- ferroelectric orthorhombic HfO<sub>2</sub>, zirconium substitutional on hafnium paired with a zirconium substitutional on hafnium: PBE0 association energy (Zr<sub>Hf</sub><sup>0</sup> + Zr<sub>Hf</sub><sup>0</sup> -> (Zr<sub>Hf</sub>–Zr<sub>Hf</sub>)<sup>0</sup>, positive if bound) 0.00 eV, association energy (Zr<sub>Hf</sub><sup>-</sup> + Zr<sub>Hf</sub><sup>0</sup> -> (Zr<sub>Hf</sub>–Zr<sub>Hf</sub>)<sup>-</sup>, positive if bound) 0.14 eV
- 4H-SiC (space group #186), gallium substitutional on silicon paired with a nitrogen substitutional on carbon: DFT-r2SCAN association energy (Ga<sub>Si</sub><sup>-</sup> + N<sub>C</sub><sup>+</sup> -> (Ga<sub>Si</sub>–N<sub>C</sub>)<sup>0</sup>, positive if bound) 0.94 eV
- α-Al<sub>2</sub>O<sub>3</sub>, calcium substitutional on aluminum paired with a titanium substitutional on aluminum: DFT-HSE06 association energy (Ca<sub>Al</sub><sup>+</sup> + Ti<sub>Al</sub><sup>+</sup> -> (Ca<sub>Al</sub>–Ti<sub>Al</sub>)<sup>2+</sup>, positive if bound) 0.04 eV, association energy (Ca<sub>Al</sub><sup>0</sup> + Ti<sub>Al</sub><sup>+</sup> -> (Ca<sub>Al</sub>–Ti<sub>Al</sub>)<sup>+</sup>, positive if bound) 0.36 eV, association energy (Ca<sub>Al</sub><sup>-</sup> + Ti<sub>Al</sub><sup>+</sup> -> (Ca<sub>Al</sub>–Ti<sub>Al</sub>)<sup>0</sup>, positive if bound) 0.68 eV, association energy (Ca<sub>Al</sub><sup>-</sup> + Ti<sub>Al</sub><sup>0</sup> -> (Ca<sub>Al</sub>–Ti<sub>Al</sub>)<sup>-</sup>, positive if bound) 0.13 eV, association energy (Ca<sub>Al</sub><sup>-</sup> + Ti<sub>Al</sub><sup>-</sup> -> (Ca<sub>Al</sub>–Ti<sub>Al</sub>)<sup>2-</sup>, positive if bound) -0.35 eV
- GaAs, boron substitutional on gallium paired with a silicon substitutional on gallium: DFT-HSE06 association energy (B<sub>Ga</sub><sup>0</sup> + Si<sub>Ga</sub><sup>+</sup> -> (B<sub>Ga</sub>–Si<sub>Ga</sub>)<sup>+</sup>, positive if bound) -0.05 eV